First-principles data

the Bethe-Salpeter equation (on r2SCAN's bands) predicts that YTiO2N in P6_3/mmc has a BSE-calculated electron–hole binding energy of the lowest-lying spin-singlet exciton of 0.216 eV and an exciton singlet–triplet splitting of 9.2 meV. optB88-vdW gives Ga2NP in P-6m2 an average volume per atom of 20.7 A^3/atom. r2SCAN+U predicts that SrMnHf2O6 in Pmc2_1 has a mass per unit volume of 7.76 g/cc and an energy relative to the most stable decomposition products of 58 meV/atom. HSE06 gives Tl2HgSiTe4 in P4/nbm a theoretical band gap E_g of 0.75 eV. GGA-PBE predicts that Zn2SO4 in P2/c (+1.5% biaxial strain in the (001) plane) has a theoretical band gap E_g of 2.48 eV. r²SCAN gives KMo2O6 in P4/mmm a mass per unit volume of 4.75 g/cc, an energy relative to the most stable decomposition products of 52 meV/atom, an E_coh of 5.39 eV atom⁻¹ and a DOS(E_F) of 0.17 per eV per atom. GGA-PBEsol predicts that Mg2ZnO3 in I4/mmm (+1.5% biaxial strain in the (001) plane) has a longitudinal sound speed in the polycrystalline material of 7.841 km/s, a transverse sound velocity v_t of the polycrystalline aggregate of 4.602 km/s and an elastic-constant Debye temperature T_D of 713.1 K. r2SCAN+D4 predicts that (NH4)2Te in Fm-3m has a formation enthalpy of -0.31 eV atom⁻¹. GGA-PBEsol predicts that TaAl2B6 in R-3m has a transverse sound velocity v_t of the polycrystalline aggregate of 4.772 km/s and an elastic-constant Debye temperature T_D of 765.8 K. r²SCAN gives ZnCoSnSe4 in I-42m a formation enthalpy of -0.50 eV atom⁻¹. HSE06 gives ordered In1.5Ga0.5O3 in R3 (-0.8% biaxial strain parallel to (0001)) a theoretical band gap E_g of 3.14 eV. r²SCAN gives YPd2Be3 in P6/mmm a mass per unit volume of 6.39 g/cc, an energy relative to the most stable decomposition products of 67 meV/atom and a DOS(E_F) of 0.49 per eV per atom.